KAuH2S2 (space group No. 6); PET-OMAD-S (machine-learned potential); unit cell volume 113.6 Å³; number of formula units Z 1; volume per atom 18.93 Å³
GeSi2 (space group No. 156); PBE; unit cell volume (Z = 2) 128.6 Å³
Ga5AlP6 (space group C222); PBEsol; cell volume (24 atoms) 484.2 Å³; volume per atom 20.18 Å³
TiNbRu2 (space group No. 123); PBEsol; cell volume V 58.95 Å³; number of formula units Z 1
In2Te3 (space group No. 9); r2SCAN; cell volume V (20 atoms) 745.0 Å³
Nd2InAl (space group No. 123); PBEsol+U; cell volume V 115.9 Å³; number of atoms in the cell 4
L12 Pd3Fe (space group Pm-3m); PBE; cell volume V 58.85 Å³; number of formula units Z 1
RaFeO3 (space group No. 166); r2SCAN+U; volume of the conventional unit cell (hexagonal axes, 60 atoms) 823.8 Å³
Ni3Si4 (space group No. 12); PBEsol; conventional cell volume 173.8 Å³; number of formula units Z 2
YAs (space group No. 216); HSE06; unit cell volume 268.7 Å³; number of formula units Z 4; volume per atom 33.59 Å³
LuOI (space group No. 59); r2SCAN+D4; conventional cell volume (Z = 2) 154.6 Å³
Ti3Mo3C2P4 (space group No. 164); PET-OMAD-S (machine-learned potential); conventional cell volume 155.5 Å³; number of formula units Z 1
Sr2FeGeO5 (space group No. 9); r2SCAN+U; unit cell volume 517.0 Å³; number of atoms in the cell 36; volume per atom 14.36 Å³
Ca2ZrSnN4 (space group P2/m); vdW-DF-cx; volume of the unit cell 104.9 Å³; number of atoms in the cell 8
NiAuBi3 (space group P21/m); MACE-MPA-0 (machine-learned potential); unit cell volume (10 atoms) 256.4 Å³
K2FeBr4 (space group No. 2); r2SCAN+U; volume of the conventional unit cell 478.9 Å³; number of atoms in the cell 14
AlAs3Te6 (space group No. 6); HSEsol; unit cell volume 275.5 Å³; number of atoms in the cell 10; volume per atom 27.55 Å³
Mo (space group Fm-3m); AM05; cell volume V (4 atoms) 61.82 Å³
NaCl-type UN; PET-OMat (a learned potential that was trained on PBE), at its own relaxed structure and not DFT's; volume of the unit cell 114.6 Å³; number of formula units Z 4
V2O (space group No. 164); MS-B86bl; unit cell volume (Z = 1) 31.56 Å³
La2Co2Te (space group P63/mmc); r2SCAN; unit cell volume 256.8 Å³; number of atoms in the cell 10
mixed-valence perovskite CsAuI3; PBEsol; cell volume 794.9 Å³; number of formula units Z 4
Ru4Co (space group No. 164); PBE; cell volume (Z = 2) 132.8 Å³
Na2Au (space group No. 140); SevenNet-l3i5 (machine-learned potential); cell volume (12 atoms) 313.1 Å³; volume per atom 26.09 Å³